PBEsol predicts that monoclinic In2GaAlSbAs2P (#8) has a conventional cell volume of 418.4 Å³ and a number of formula units Z of 2. r2SCAN gives cubic Al<sub>12</sub>Ti (Im-3, no. 204) a conventional cell volume of 438.7 Å³ and a number of atoms in the cell of 26. PBEsol predicts that rhombohedral CuLi<sub>4</sub>Br<sub>5</sub> (R3m, no. 160) has a cell volume V (hexagonal axes) of 713.0 Å³, a number of atoms in the cell of 30 and a volume per atom of 23.77 Å³. PET-OMat-S (machine-learned potential) gives tetragonal B<sub>2</sub>CS (I-42d, no. 122) a unit cell volume of 141.8 Å³ and a number of formula units Z of 4. HSE06 predicts that cubic MnBa<sub>2</sub>TeO<sub>6</sub> (Fm-3m, no. 225) (remark: not the ground state) has a unit cell volume of 555.4 Å³ and a number of formula units Z of 4. PBEsol gives BaCaMn4P4 (Pm) (remark: doubtful) a unit cell volume of 167.0 Å³, a number of atoms in the cell of 10 and a volume per atom of 16.70 Å³. PBEsol gives orthorhombic In<sub>2</sub>BP<sub>3</sub> (Imm2, no. 44) a unit-cell volume (Z = 2) of 238.4 Å³ and a volume per atom of 19.87 Å³. optPBE-vdW predicts that CaIn2As2 (P63/mmc) has a cell volume of 279.4 Å³, a number of formula units Z of 2 and a volume per atom of 27.94 Å³. r2SCAN+rVV10 gives monoclinic Bi<sub>4</sub>In<sub>5</sub>Mg<sub>2</sub> (P2/m, no. 10) a cell volume V of 308.3 Å³ and a number of formula units Z of 1. r2SCAN predicts that rhombohedral Th<sub>3</sub>P<sub>2</sub>N<sub>2</sub> (R-3m, no. 166) has a unit cell volume (hexagonal axes) of 454.6 Å³, a number of formula units Z of 3 and a volume per atom of 21.65 Å³. r2SCAN+rVV10 gives rhombohedral Cs<sub>2</sub>SnO<sub>6</sub>H<sub>6</sub> (R-3, no. 148) a unit-cell volume (hexagonal axes) of 563.9 Å³ and a number of atoms in the cell of 45. GFN1-xTB (tight binding) predicts that zinc-blende AlP (F-43m) has a cell volume of 172.0 Å³ and a number of formula units Z of 4. PBE predicts that monoclinic AlGaYN<sub>3</sub> (P2<sub>1</sub>, no. 4) has a conventional cell volume of 157.0 Å³ and a number of formula units Z of 2. r2SCAN predicts that rhombohedral Si<sub>7</sub>Ge<sub>2</sub>Sn<sub>5</sub> (R3m, no. 160) has a cell volume V (hexagonal axes, Z = 3) of 1069 Å³. r2SCAN predicts that triclinic Hg<sub>3</sub>TeI<sub>4</sub> (P1, no. 1) has a volume of the unit cell of 329.9 Å³ and a number of formula units Z of 1. r2SCAN+rVV10 predicts that cubic diantimony trioxide (Fd-3m, no. 227) has a cell volume V of 1366 Å³ and a number of atoms in the cell of 80. r2SCAN predicts that monoclinic SnIn<sub>3</sub>Pd (C2/m, no. 12) has a unit-cell volume (20 atoms) of 486.8 Å³. r2SCAN gives NiAs-type PtSn (P63/mmc) a unit cell volume (Z = 2) of 81.34 Å³. SevenNet-0 (machine-learned potential) gives chalcopyrite CuInSe2 (I-42d) a volume of the unit cell (16 atoms) of 406.9 Å³. SevenNet-0 (machine-learned potential) predicts that orthorhombic CuMgPCl (Pmm2, no. 25) has a cell volume V of 84.28 Å³ and a number of atoms in the cell of 4. r2SCAN+rVV10 gives tetragonal SnCuOS (P4/nmm, no. 129) a cell volume V (Z = 2) of 157.8 Å³. r2SCAN+D3(BJ) gives trigonal Ti<sub>6</sub>NO<sub>2</sub> (P-31m, no. 162) a unit-cell volume of 107.3 Å³, a number of formula units Z of 1 and a volume per atom of 11.93 Å³. PBEsol predicts that monoclinic strontium dialuminate (C2/c, no. 15) has a conventional cell volume of 630.2 Å³ and a number of formula units Z of 4. r2SCAN+rVV10 gives tetragonal AlPd<sub>5</sub>I<sub>2</sub> (I4/mmm, no. 139) a unit cell volume (Z = 2) of 325.4 Å³ and a volume per atom of 20.34 Å³.